Calculated properties

| Crystal | Space group | Theory | Result |
|---|---|---|---|
| monoclinic WAs2 (tungsten arsenide) | C2/m | DFT-PBEsol | unit cell volume (12 atoms) 200.8 Å³ |
| Be2PbSiP4 | I-4 | DFT (r2SCAN) | unit cell volume 299.0 Å³; number of formula units Z 2 |